Q: What does r²SCAN+rVV10 give for amorphous Al0.6Si0.4O0.68N0.68 (remark: a learned potential made the glass)?
A: The high-frequency relative permittivity (ε_∞) is 3.42 and the static relative permittivity is 8.71.

Q: What does GGA-PBEsol give for Ga4Se3S5 in No. 1?
A: The lowest zone-centre optic mode frequency (negative when imaginary) is 51.03 cm⁻¹.

Q: What does r²SCAN+rVV10 give for Ca3TeSe2 in P-3m1?
A: The electron eff. mass (ab plane) is 0.39 m0 and the electron effective mass along c is 0.40 m0.

Q: What does r²SCAN give for SrRh3Si2 in P6/mmm?
A: The electric field gradient V_zz at Si is -2.75 ×10²¹ V/m² and the asymmetry parameter of the electric field gradient at Si is 0.00.